| compound | symmetry | functional | net magnetic moment [μB/atom] |
|---|---|---|---|
| langasite-type SNGS | - | HSE06 | 0.00 |
| CsPtTe3U | #63 | r2SCAN+rVV10 | 0.00 |